Calculated properties

When Ga₃B₂Sb₅ (space group I4̄m2) is calculated with r²SCAN, the volume of the unit cell (20 atoms) is 484.8 Å³.
When ordered Al₀.₂₅In₀.₇₅N (space group Cm) is calculated with PBE, the conventional cell volume is 233.8 Å³ and the number of atoms in the cell is 16.
We ran r²SCAN on La₆RuGe₂ (space group P6̄2m) and found that its conventional cell volume (Z = 1) is 256.8 Å³ and its volume per atom is 28.53 Å³.
We ran r²SCAN on Sr₂MoO₄ (space group Fmmm) and found that its unit cell volume (28 atoms) is 394.0 Å³.
We ran HSE06 on PtRh4 (space group I4/m) and found that its unit cell volume (Z = 2) is 138.1 Å³ and its volume per atom is 13.81 Å³.
We ran PBEsol on ordered Sc₃Te₀.₅Se₀.₅ (space group Amm2) and found that its unit cell volume (16 atoms) is 346.4 Å³.
When ZrPd₈ (space group I4/mmm) is calculated with r²SCAN, the cell volume V (Z = 2) is 278.5 Å³.
We ran PBEsol on Mg2InTaO6 (space group R3) and found that its volume of the conventional unit cell (hexagonal axes, 30 atoms) is 336.6 Å³ and its volume per atom is 11.22 Å³.
We ran MACE-MPA-0 (machine-learned potential) on MgPb₅Se₆ (space group R32) and found that its cell volume (hexagonal axes) is 1259 Å³ and its number of formula units Z is 3.
We ran PET-OMat-S (machine-learned potential) on MgCdHg₄Te₆ (space group P3m1) and found that its unit-cell volume is 437.7 Å³ and its number of formula units Z is 1.
When FeGe2As (space group I212121) is calculated with r²SCAN, the cell volume V (16 atoms) is 347.4 Å³.
When BaAgAs (space group P6̄m2) is calculated with r²SCAN, the unit cell volume is 83.94 Å³, the number of formula units Z is 1 and the volume per atom is 27.98 Å³.
We ran PBEsol on Mg₃Sc₃Rh₂ (space group P6̄2m) and found that its volume of the conventional unit cell is 154.5 Å³ and its number of formula units Z is 1.
When Ag₂AsPN₄ (space group I4̄) is calculated with PET-OMAD-S (machine-learned potential), the cell volume V (Z = 2) is 189.5 Å³.
We ran r²SCAN on ferroelectric LiTaO₃ (space group R3c) and found that its volume of the unit cell (hexagonal axes, 30 atoms) is 315.3 Å³ and its volume per atom is 10.51 Å³.
When GeSi₁₃ (space group Cm) is calculated with Tersoff (force field), the unit cell volume is 565.8 Å³ and the number of formula units Z is 2.
When SnGeSSe (space group Pmmn) is calculated with PBEsol, the conventional cell volume is 178.9 Å³ and the number of formula units Z is 2.
When La3RhAl3Ge2 (space group P-62m) is calculated with PET-OMat-S (machine-learned potential), the unit cell volume is 203.9 Å³ and the number of atoms in the cell is 9.
We ran r2SCAN+rVV10 on RbYThTiO₆ (space group P4/nmm) and found that its unit-cell volume is 285.6 Å³ and its number of atoms in the cell is 20.
We ran PBE on NbW₃ (space group Fm3̄m) and found that its volume of the unit cell is 263.7 Å³ and its number of atoms in the cell is 16.
We ran PBE on CdSnO₃ (space group Cm) and found that its unit cell volume (Z = 4) is 265.8 Å³ and its volume per atom is 13.29 Å³.
We ran PBEsol on TlNi3O6 (space group C2/m) and found that its unit cell volume (20 atoms) is 260.7 Å³ and its volume per atom is 13.04 Å³.
When CoPd2Ni5 (space group C2/m) is calculated with EAM (force field), the unit cell volume is 196.4 Å³ and the number of atoms in the cell is 16.
When MnCrNbO6 (space group P312) is calculated with r²SCAN, the unit-cell volume is 91.44 Å³ and the number of atoms in the cell is 9.
When CsAlH₄ (space group Pnma) is calculated with PET-MAD-S 1.6 (machine-learned potential), the volume of the unit cell is 469.1 Å³ and the number of atoms in the cell is 24.
We ran B3PW91 on Ga₄Al₂P₅Sb (space group P3m1) and found that its unit cell volume (12 atoms) is 262.0 Å³.
We ran r²SCAN on SnGeSiO₆ (space group P312) and found that its volume of the unit cell (Z = 1) is 86.36 Å³ and its volume per atom is 9.596 Å³.
When Sn₅BiSe₆ (space group C2/m) is calculated with r²SCAN, the volume of the conventional unit cell is 660.1 Å³ and the number of formula units Z is 2.
When red bronze KMo₃O₉ is calculated with AM05, the conventional cell volume (Z = 4) is 759.7 Å³.
When PbRuO3 (space group Pm-3m) is calculated with PBEsol, the volume of the conventional unit cell is 60.66 Å³, the number of atoms in the cell is 5 and the volume per atom is 12.13 Å³.
We ran PBE on HgZnGaAs₂ (space group P2/m) and found that its cell volume (5 atoms) is 111.0 Å³.
We ran r2SCAN+rVV10 on Bi₃P (space group R3m) and found that its cell volume V (hexagonal axes) is 364.3 Å³ and its number of formula units Z is 3.